Simulation summary

GW (G₀W₀@r2SCAN) predicts that strontium magnesium fluoride (No. 36) has a calculated E$_g$ (direct) of 11.68 eV, a quasiparticle weight at the valence band maximum of 0.82, a QP renormalization factor Z$_{CBM}$ of 0.90, a calculated band gap including spin-orbit coupling of 11.68 eV and a calculated direct band gap with SOC of 11.68 eV.
r2SCAN+rVV10 gives the cubic InP(111)B/hexagonal WS$_2$(0001) interface a W$_{sep}$ of 0.31 J/m^2, a minimum atom–atom distance between film and substrate of 2.88 Å and an interfacial dipole of 0.29 eV.
DFT-r2SCAN predicts that BaMgAg$_2$ (No. 160) has an ε$_1$ at 633 nm of -9.7 and an absorptive part ε$_2$ of the complex permittivity for 633 nm light of 7.7.
r2SCAN with spin–orbit coupling gives mobile holes (h⁺) in β-NaCaAlF$_6$ (remark: The holes are so heavy that they may hop rather than move in bands, which the calculation assumes) a S (900 K, doping 1e+18 cm⁻³) of 946 μV/K, a S (900 K, doping 1e+19 cm⁻³) of 748 μV/K, a S (900 K, doping 1e+20 cm⁻³) of 550 μV/K and a S (900 K, doping 1e+21 cm⁻³) of 353 μV/K.
r2SCAN+D3(BJ) predicts that a neutral Y-on-Ir antisite in Y4RuIr2 (R-3m) (28-atom cell, from the pure elements) has an E$_f$ of 4.22 eV.
HSE12s predicts that TiW5 (C2/m) has a calculated bandgap of 0.00 eV.
DFT-r2SCAN predicts that beta-nickel hydride has a net magnetization of 0.00 Bohr magnetons per atom.
r2SCAN+rVV10 shifted to the HSE06 gap predicts that Na$_3$NdHo$_2$Se$_6$ (No. 12) (remark: 4f levels left out) has an optical absorption edge at 1 μm⁻¹ (direct transitions only) of 3.47 eV, a calculated optical absorption onset relative to E$_g$ of 0.88 eV, an optical absorption edge at 10 μm⁻¹ (direct transitions only) of 3.58 eV, a coefficient of direct absorption for 589 nm light of 0.00 per μm and an ideal solar cell efficiency η (thickness L = 0.5 μm, direct absorption) of 1.2 %.
DFT-r2SCAN predicts that CuPdAsO$_6$ (No. 163) has a B/G of 2.78, a v$_l$ of 6.28 km/s, a shear sound velocity of 3.09 km/s, a Debye-averaged speed of sound of 3.47 km/s, a Θ$_D$ of 481 K and a κ$_{min}$ of 1.5 W/(m·K).
vdW-DF3-opt2 predicts that NbTe3 (P21/m) has a net magnetization of 0.00 Bohr magnetons per atom.
vdW-DF-cx gives TeAsI (No. 5) a hole effective mass m$_h$* harmonically averaged over directions of 0.607 m_e.
DFT-r2SCAN gives Sc$_3$RhZn$_3$Ge$_2$ (No. 189) an ε$_1$ at 633 nm of 1.7 and an absorptive part ε$_2$ of the complex permittivity for 633 nm light of 17.
r2SCAN+rVV10 predicts that non-crystalline silicon aluminum zirconium oxide (Al/(Si+Al+Zr) = 0.32, Zr/(Si+Al+Zr) = 0.12) (remark: a learned potential made the glass) has a harmonic c$_V$ at 100 K of 0.243 J g⁻¹ K⁻¹, a harmonic c$_V$ at 150 K of 0.386 J g⁻¹ K⁻¹, a harmonic c$_V$ at 200 K of 0.507 J g⁻¹ K⁻¹, a harmonic c$_V$ at 250 K of 0.606 J g⁻¹ K⁻¹, a harmonic c$_V$ at 300 K of 0.687 J g⁻¹ K⁻¹ and a harmonic c$_V$ at 400 K of 0.807 J g⁻¹ K⁻¹.
r2SCAN+rVV10 predicts that non-crystalline IZO (In:Zn = 88:12) (remark: a learned potential made the glass) has a density of 6.82 g cm⁻³.
HSEsol predicts that Ta4Rh (I4/m) has a density of electronic states g(E) within roughly 0.2 eV on either side of the Fermi level of 0.506 states/eV per atom.
DFT-r2SCAN gives lanthanum hexaboride (No. 221) an ε″ (interband, 3 eV) of 5.3 and an ε″ (interband, 5 eV) of 9.7.
r2SCAN+rVV10 predicts that Cs$_2$ScTe$_3$ (No. 63) has a Cs 5p electron count per atom (filled states) of 6.0, an E$_F$-referenced center of mass of the occupied Cs 5p partial DOS of -9.02 eV, a Sc 3d electron count per atom (filled states) of 1.7, an E$_F$-referenced center of mass of the occupied Sc 3d partial DOS of -2.09 eV, a Te 5s electron count per atom (filled states) of 1.8 and an E$_F$-referenced center of mass of the occupied Te 5s partial DOS of -10.70 eV.
DFT-r2SCAN predicts that SrCu$_2$Al$_2$ (No. 129) has an unscreened plasma frequency of 5.30 eV, an rms Fermi velocity ⟨v_F²⟩^(1/2) of 6.70 ×10⁵ m/s, a ρλ of 12.4 ×10⁻¹⁶ Ω m², a minimum plasma frequency of 4.42 eV, a highest plasma frequency ω$_p$ in any direction of 5.68 eV and a product of resistivity and electron mean free path along the most favourable axis of 10.3 ×10⁻¹⁶ Ω m².
r2SCAN+U predicts that K$_2$Co$_3$(SO$_4$)$_3$(OH)$_2$·2H$_2$O (No. 36) has an energy above the hull (EAH) of 0.0 meV/atom and a density of 3.09 g cm⁻³.
DFT-PBEsol gives Hf$_4$Se (No. 122) a C$_{33}$ of 225.0 GPa, a C$_{44}$ of 43.19 GPa, a ν$_{VRH}$ of 0.311, a polycrystalline longitudinal sound velocity of 3.906 km/s, a transverse sound velocity v$_t$ of the polycrystalline aggregate of 2.047 km/s and a Θ$_D$ (elastic) of 248.6 K.
DFT-r2SCAN gives Zn$_2$TeSe (No. 8) (remark: signs depend on the cell's orientation) a NLO coefficient d11 of 38.9 pm/V, a NLO coefficient d32 of -30.9 pm/V, a NLO coefficient d13 of -21.9 pm/V, a NLO coefficient d33 of 17.6 pm/V, a NLO coefficient d31 of 15.3 pm/V and a NLO coefficient d12 of -14.3 pm/V.
DFT-r2SCAN predicts that LaTiB$_4$ (No. 191) has an unscreened plasma frequency of 4.99 eV, an rms Fermi velocity ⟨v_F²⟩^(1/2) of 5.75 ×10⁵ m/s, a ρλ of 11.9 ×10⁻¹⁶ Ω m², a minimum plasma frequency of 3.27 eV, a highest plasma frequency ω$_p$ in any direction of 5.66 eV and a product of resistivity and electron mean free path along the most favourable axis of 9.46 ×10⁻¹⁶ Ω m².
DFT-HSE06 predicts that Ba$_2$CaMoO$_6$ (No. 87) has a calculated bandgap of 3.53 eV.
r2SCAN+rVV10 predicts that Ga$_2$GeSb (No. 8) has a volume per atom of 25.2 A^3/atom.